Q: What does r²SCAN give for the (111) surface plane of cubic Cu2HfIn (Fm-3m) (terminated by a half-occupied layer of In over Cu)?
A: The change in distance of the outermost In atoms from the slab midplane on relaxation is -0.21 Å.

Task: estimate the r²SCAN result for the (101) surface of Mg4Ag3 (I4/mmm) (ending in half a plane of Ag over Ag and Mg).
Answer: change in distance of the outermost Ag atoms from the slab midplane on relaxation -0.21 Å

Task: estimate the r²SCAN result for the (110) surface plane of C1b MnPtSn (terminated by MnPtSn over MnPtSn).
Answer: change in distance of the outermost Mn atoms from the slab midplane on relaxation -0.14 Å, change in distance of the outermost Pt atoms from the slab midplane on relaxation -0.12 Å and change in distance of the outermost Sn atoms from the slab midplane on relaxation 0.07 Å

Q: What does r²SCAN give for the (14-50) surface plane of rhombohedral Zr3Pt4 (R-3) (terminated by Pt over Zr)?
A: The change in distance of the outermost Pt atoms from the slab midplane on relaxation is -0.25 Å.

Q: What does r²SCAN give for the (0001) surface plane of trigonal La9Al3O2 (P-3m1) (terminated by La3Al over O)?
A: The change in distance of the outermost La atoms from the slab midplane on relaxation is 0.04 Å and the change in distance of the outermost Al atoms from the slab midplane on relaxation is -0.22 Å.

Q: What does r²SCAN give for the (001) surface plane of orthorhombic YCo2AsN (Cmcm) (terminated by a half-occupied layer of YAs over Co)?
A: The change in distance of the outermost Y atoms from the slab midplane on relaxation is -0.16 Å and the change in distance of the outermost As atoms from the slab midplane on relaxation is 0.22 Å.

Q: What does r2SCAN+rVV10 give for the (010) surface plane of orthorhombic Ag2HgSnSe2S2 (Fmm2) (terminated by a half-occupied layer of Ag2Se2 over HgSnS2)?
A: The change in distance of the outermost Se atoms from the slab midplane on relaxation is 0.25 Å and the change in distance of the outermost Ag atoms from the slab midplane on relaxation is -0.98 Å.

Task: estimate the r²SCAN result for the (001) surface plane of monoclinic TlH2PO4 (P2_1/c) (terminated by O over H, O and Tl).
Answer: change in distance of the outermost O atoms from the slab midplane on relaxation 0.03 Å

Q: What does r²SCAN give for the (001) surface plane of triclinic IrP3O9 (P-1) (terminated by a half-occupied layer of Ir over O)?
A: The change in distance of the outermost Ir atoms from the slab midplane on relaxation is -0.64 Å.

Q: What does r²SCAN give for the (111) surface plane of orthorhombic TiBi2 (Fddd) (terminated by Bi over 2 Bi)?
A: The change in distance of the outermost Bi atoms from the slab midplane on relaxation is -0.14 Å.

Task: estimate the r²SCAN result for the (100) surface plane of orthorhombic Sc2Te (Pnma) (terminated by Te over Sc).
Answer: change in distance of the outermost Te atoms from the slab midplane on relaxation 0.05 Å

Task: estimate the r²SCAN result for the (102) surface plane of tetragonal Zn3MnSe4 (I-42m) (terminated by Zn3MnSe4 over Zn3MnSe4).
Answer: change in distance of the outermost Se atoms from the slab midplane on relaxation 0.15 Å, change in distance of the outermost Zn atoms from the slab midplane on relaxation -0.51 Å and change in distance of the outermost Mn atoms from the slab midplane on relaxation -0.45 Å